Calculated properties

[DFT (r2SCAN)] ZnAl2SnN4 [I-4]: volume of the conventional unit cell = 189.0 Å³, number of formula units Z = 2
[DFT (LDA)] ordered SrS0.5Se0.5 [R-3m]: conventional cell volume (hexagonal axes) = 327.5 Å³, number of atoms in the cell = 12